Calculated properties

Task: estimate the r2SCAN meta-GGA result for the Mössbauer signal from 99Ru nuclei in SrMgRu₂Ge₂ (space group P4mm, tetragonal).
Answer: isomer shift (IS) at the Ru site relative to Ru metal -0.50 mm/s, Ru quadrupole interaction eQV_zz 0.49 mm/s, main component V_zz of the EFG tensor at Ru 6.35 ×10²¹ V/m² and ruthenium electric field gradient (EFG) asymmetry parameter 0.36

Task: estimate the r²SCAN+rVV10 shifted to the HSE06 gap result for BTe (space group R3̄m, rhombohedral).
Answer: theoretical onset energy in excess of the band gap E_g 1.34 eV, energy at which direct absorption first reaches 10 per micrometre 3.54 eV, direct-transition absorption coefficient α(589 nm) 0.00 per μm and maximum theoretical PV efficiency for a 0.5-micrometer-thick absorber (direct absorption only) 0.9 %

Task: estimate the r²SCAN+rVV10 result for Bi₂Cd₂Mn₃In₄Te₈ (space group Pmm2, orthorhombic).
Answer: mass per unit volume 5.76 g/cm³ and atomization energy per atom 2.94 eV atom⁻¹

Task: estimate the r2SCAN meta-GGA result for Cu2HgGeSe2S2 (space group Fmm2).
Answer: copper phonon band centre 114 cm-1, mercury phonon band centre 57 cm-1, germanium phonon band centre 194 cm-1, selenium phonon band centre 158 cm-1 and sulfur phonon band centre 255 cm-1

Task: estimate the r2SCAN meta-GGA result for Ba₄Ir₃NbO₁₂ (space group R3̄m, rhombohedral).
Answer: NN Nb–O separation 1.99 Å, NN Ir–O separation 2.03 Å and NN Ba–O separation 2.77 Å

Q: What does r²SCAN+rVV10 give for BaCuScSe₃ (space group Cmcm, orthorhombic)?
A: The atomic volume is 23.7 Å3/atom.

Task: estimate the WC result for zinc-blende MgSe (biaxially strained by +1.5% in the (111) plane).
Answer: theoretical lowest direct bandgap 2.313 eV
Measurements on unstrained MgSe (zincblende, F-43m) find a band gap of 4.0 eV.

Q: What does r²SCAN+SOC give for InGaTe (space group P3m1, trigonal) (-1% strain applied along the [0001] axis)?
A: The atomic volume is 27.4 Å3/atom.

Task: estimate the r2SCAN meta-GGA result for SrCaPd2 (space group Amm2).
Answer: main component V_zz of the EFG tensor at Sr 1.11 ×10²¹ V/m², strontium electric field gradient (EFG) asymmetry parameter 0.91, magnitude of e²qQ/h at the Sr site 8.16 MHz, highest nuclear quadrupole resonance frequency of strontium 1.26 MHz, main component V_zz of the EFG tensor at Ca -1.12 ×10²¹ V/m² and calcium electric field gradient (EFG) asymmetry parameter 0.06

Q: What does r²SCAN+rVV10 give for InSb₂Se (space group R3m, rhombohedral)?
A: The absorptive part of the interband relative permittivity at 3 eV is 16 and the absorptive part of the interband relative permittivity at 5 eV is 5.5.

Q: What does r2SCAN meta-GGA give for the Pd₃Sn/AlAs(001) contact?
A: The specific interfacial energy is 0.51 J/m2.

Task: estimate the PET-OMat-S (machine-learned potential) result for Y2Hf3TiIr4 (space group C222).
Answer: atomic volume 21.3 Å3/atom

Q: What does DFT (PBEsol) give for LuInO₃ (space group R3c, rhombohedral) (using the LuBiO₃ cell parameters)?
A: The effective mass of electrons is 0.27 m0.

Task: estimate the r²SCAN, corrected for spin-orbit coupling result for CsGeI₃ (space group R3m, rhombohedral).
Answer: formation energy from the elements -0.92 eV atom⁻¹

Task: estimate the r2SCAN meta-GGA result for In₃GaP₃Sb (space group Amm2, orthorhombic).
Answer: effective mass of electrons 0.06 m0

Q: What does HSE06 hybrid DFT give for the BiNiTeO₆(101̄0) surface (space group P3̄1c, trigonal) (top layer Ni (out of NiTe), then 2 O, 2 O, Te (out of NiTe) and Bi₂O₄, from the bulk band edges)?
A: The E_vac − E_CBM is 5.47 eV.